Calculated properties

Crystal & Space group & Method & Plasmonic quality −ε1/ε2 at 633 nm & Sunlight absorbed by an opaque piece [%] & Daylight through a 10 nm film [%] & Width of hyperbolic range [eV] & Mean interband ε2 from 800 to 2500 nm \\
\hline
Ca5Al2 & R-3m, rhombohedral & DFT (r2SCAN) & 0.37 & 46 & 36 & 0.00 & 29 \\